Calculated properties

| Formula | Space group | Theory | Remark | Result |
|---|---|---|---|---|
| Zr₃Sc₆Y | P2₁/m, #11 | r²SCAN | - | magnetic moment per formula unit 0.00 μB |
| Fe2AgAl3 | P4/mmm | LDA | other calculations of this phase find no net moment | total spin moment 0.62 μB per formula unit |